Calculated properties

orthorhombic NbTa2VO8 [Pmmm, No. 47] was studied in hybrid DFT (HSE06) (remark: another spin order may be lower), where its magnetic moment per formula unit equals 2.80 μB.
Within hybrid DFT (HSE06), VMo2PtSe8 [P2/m] (remark: doubtful; another spin order may be lower) is found to have a magnetic moment per formula unit of 1.71 μB.
Within r2SCANh, orthorhombic AgYBaSe3 [Cmcm, No. 63] is found to have a magnetic moment per formula unit of 0.00 μB.
Within DFT (PBE), monoclinic CsSb2F7 [C2/c, No. 15] is found to have a magnetic moment per formula unit of 0.00 μB.
SrCuMnGe2 [I-4m2] was studied in hybrid DFT (HSE06) (remark: other calculations of this phase find no net moment), where its magnetic moment per formula unit equals 4.00 μB.
Within r2SCAN+rVV10, tetragonal Sn2InBr5 [I4/mcm, No. 140] is found to have a magnetic moment per formula unit of 0.00 μB.
orthorhombic Co2LaAsN [Cmcm, No. 63] was studied in DFT (r2SCAN) (remark: other calculations of this phase find no net moment), where its magnetic moment per formula unit equals 3.07 μB.
Within HSE06+D3, arsenolite (As4O6) is found to have a magnetic moment per formula unit of 0.00 μB.
orthorhombic AlInP2 [Pmc2_1, No. 26] was studied in DFT (r2SCAN), where its magnetic moment per formula unit equals 0.00 μB.
Within r2SCAN+U, orthorhombic Mn2CoZnMgLiO8 [Cmc2_1, No. 36] (remark: the magnetic order is undecided) is found to have a magnetic moment per formula unit of 6.00 μB.
Within DFT (r2SCAN), tetragonal Pt9VZr2 [P4/mmm, No. 123] is found to have a magnetic moment per formula unit of 1.66 μB.
Within HSE06+D3, 2H-SnS2 is found to have a magnetic moment per formula unit of 0.00 μB.
orthorhombic IrPtO4 [Cmmm, No. 65] was studied in DFT (r2SCAN) (remark: the magnetic order is undecided), where its magnetic moment per formula unit equals 0.00 μB.
Within DFT (r2SCAN), triclinic Mo2YLaN6 [P1, No. 1] is found to have a magnetic moment per formula unit of 0.00 μB.
monoclinic NaOH·H2O [Cc, No. 9] was studied in DFT (r2SCAN), where its magnetic moment per formula unit equals 0.00 μB.
Within r2SCAN+U+rVV10, tetragonal CrSrTeO6 [P-42_1m, No. 113] is found to have a magnetic moment per formula unit of 0.00 μB.